Calculated properties

crystal; space group; case; method; remark; result
TiSnS₄; C2/m; -; HSE06 + SOC; -; "largest eigenvalue of the hole effective mass tensor 3.3 mₑ; m_dh* 1.6 mₑ; effective density of states for holes at T = 300 K 5.3e+19 per cm³"
MgZnS₂; P4̄m2; S_Zn; r²SCAN with HSE06 band edges; -; "ε(+/2+) − E_v 0.40 eV; E_c − ε(+/2+) 3.41 eV; ε(0/+) − E_v 0.90 eV; E_c − ε(0/+) 2.91 eV; ε(-/0) − E_v 2.19 eV; E_c − ε(-/0) 1.62 eV"
La₆SnP₄; Cmcm; (0 1 0) facet, top layer Sn (out of LaSn), then 2 La, La (out of LaSn) and 2 P; r²SCAN+rVV10; -; scalar surface stress ½ Tr f (positive if tensile) 0.0 N/m
HfZrW₄; F4̄3m; -; DFT-r2SCAN; -; "interband part of Im ε(ω) at a photon energy of 3 eV 19; interband part of Im ε(ω) at a photon energy of 5 eV 11"
PbZrO₃; R3̄c; conduction electrons; r²SCAN + SOC; -; "Seebeck coefficient α for a doping density of 1e+18/cm³ at 300 K -505 μV/K; Seebeck coefficient α for a doping density of 1e+19/cm³ at 300 K -309 μV/K; Seebeck coefficient α for a doping density of 1e+20/cm³ at 300 K -135 μV/K; Seebeck coefficient α for a doping density of 1e+21/cm³ at 300 K -56 μV/K"
ZnS; P3m1; at 600 K; DFT-r2SCAN; -; "wavenumber below which vibrational modes carry 50% of the heat current 61 cm^-1; wavenumber below which vibrational modes carry 90% of the heat current 117 cm^-1"
MgLaYAl; F-43m; -; PET-OMAD-S (machine-learned potential); without LO-TO splitting; top zone-centre optical mode 217 cm^-1
Ti₆TlSn; Pm3̄; -; DFT-r2SCAN; -; average volume per atom 18.4 Å³/atom